{"compound": "FeNi3", "space_group": "P4/mmm", "system": "on the lattice of FePt3", "method": "DFT (PBEsol)", "density of electronic states g(E) within roughly 0.4 eV on either side of the Fermi level [states/eV per atom]": 1.650, "spin polarization near EF [%]": -15.03, "frequency of the highest optical mode at Γ in the computed cell [cm-1]": 127.8, "largest atomic spin magnetic moment [μ_B]": 3.375, "experiment": "unstrained FeNi3 (phase not stated): ordered moment = 2.91 μB (for Fe)"}
{"compound": "tetragonal V5RhSi2", "space_group": "P-4m2", "system": "Cu(Rh) defect, on 1 of 4 sublattice sites", "method": "AM05", "density of electronic states g(E) within roughly 0.4 eV on either side of the Fermi level [states/eV per atom]": 0.755}
{"compound": "rhombohedral SrNi4O8", "space_group": "R-3m", "method": "DFT (r2SCAN)", "remark": "doubtful: the cell's symmetry or starting geometry may have kept it from a lower structure", "density of electronic states g(E) within roughly 0.4 eV on either side of the Fermi level [states/eV per atom]": 0.489, "largest atomic spin magnetic moment [μ_B]": 1.446}
{"compound": "triclinic MoCo3Si2Ge2", "space_group": "P1", "method": "WC", "density of electronic states g(E) within roughly 0.4 eV on either side of the Fermi level [states/eV per atom]": 0.809}